DFT results

We ran HSE06 hybrid DFT on Be₂Hf [P6/mmm] and found that its volume of the unit cell is 38.97 Å³, its number of atoms in the cell is 3 and its volume per atom is 12.99 Å³. We ran r2SCAN+SOC on Nb₅In [P4/mmm] and found that its unit cell volume (6 atoms) is 111.5 Å³. When La₄Pt₆O₁₉ [P-3m1] is calculated with r2SCAN meta-GGA, the cell volume is 806.8 Å³ and the number of atoms in the cell is 58. When AuAgHg₂ [Fm-3m] is calculated with DFT (PBEsol), the cell volume V (16 atoms) is 302.6 Å³ and the volume per atom is 18.91 Å³. When La₇SbSe₅ [Cmcm] is calculated with r2SCAN+rVV10, the unit cell volume (52 atoms) is 1555 Å³ and the volume per atom is 29.90 Å³. When TbErFe₂O₆ [P1] is calculated with PBE+U, the unit cell volume (Z = 3) is 382.8 Å³. When MoRu [P-3m1] is calculated with r2SCAN meta-GGA, the unit cell volume is 117.5 Å³ and the number of atoms in the cell is 8. When NbGeSi₂O₈ [Pm] is calculated with DFT (PBEsol), the cell volume (12 atoms) is 109.6 Å³ and the volume per atom is 9.131 Å³. We ran PBE+D3(BJ) on CdI2-type PtSe₂ and found that its conventional cell volume (3 atoms) is 59.33 Å³. We ran Stillinger-Weber (force field) on Cd3ZnTe2Se2 [Cmm2] and found that its volume of the unit cell is 469.3 Å³, its number of formula units Z is 2 and its volume per atom is 29.33 Å³. When Ba₂Pt₃ [R-3m] is calculated with BEEF-vdW, the cell volume V (hexagonal axes, Z = 3) is 445.9 Å³ and the volume per atom is 29.73 Å³. We ran DFT-LDA on Heusler ScNi₂Sn and found that its unit cell volume (16 atoms) is 226.9 Å³ and its volume per atom is 14.18 Å³. When Zn₂ZrO₄ [Imma] is calculated with DFT (PBEsol), the conventional cell volume (Z = 4) is 328.9 Å³. We ran DFT (PBEsol) on SrAg₂Al [Cmcm] and found that its unit-cell volume is 365.1 Å³ and its number of formula units Z is 4. We ran HSE06 hybrid DFT on beta-MgMoO₄ and found that its unit cell volume is 645.6 Å³ and its number of atoms in the cell is 48. We ran r2SCAN meta-GGA on EuBiW₂O₉ [Pnma] and found that its unit cell volume is 732.7 Å³, its number of atoms in the cell is 52 and its volume per atom is 14.09 Å³. We ran r2SCAN+D3(BJ)-ATM on SrPtCuZn [R3m] and found that its volume of the conventional unit cell (hexagonal axes, 12 atoms) is 253.5 Å³. When half-Heusler YNiBi is calculated with DFT (PBEsol), the conventional cell volume (12 atoms) is 260.9 Å³. When LiAlSe₂ [R3m] is calculated with PET-OMat-S (machine-learned potential), the unit-cell volume (hexagonal axes, 12 atoms) is 284.5 Å³. We ran MACE-MPA-0 (machine-learned potential) on Cu3Zn2O5 [R-3m] and found that its unit cell volume (hexagonal axes) is 296.3 Å³ and its number of atoms in the cell is 30. When LaBi₇Sc₈O₂₄ [R3] is calculated with r2SCAN meta-GGA, the unit cell volume (hexagonal axes, Z = 3) is 1648 Å³. We ran r2SCAN+rVV10 on La₁₆Pd₁₅AuSb₃₂ [I-42m] and found that its unit cell volume is 3281 Å³ and its number of formula units Z is 2. We ran DFT (PBEsol) on SrNbNO₂ [P4mm] and found that its cell volume is 67.82 Å³ and its number of formula units Z is 1. We ran r2SCAN meta-GGA on Na₂TiTeO₆ [R3] and found that its cell volume V (hexagonal axes) is 370.8 Å³ and its number of formula units Z is 3.